First-principles data

Calculations on MgPtZn2 (I4/mmm) with PBEsol yield a unit cell volume (8 atoms) of 116.2 Å³ and a volume per atom of 14.52 Å³.

Calculations on SnGe2Si (Pna21) with r2SCAN yield a unit cell volume of 393.9 Å³, a number of formula units Z of 4 and a volume per atom of 24.62 Å³.